DFT results

We ran r²SCAN on the Nb-Fe-Sn compound NbFeSn$_2$ in #107 and found that its DOS(E$_F$) is 0.55 per eV per atom.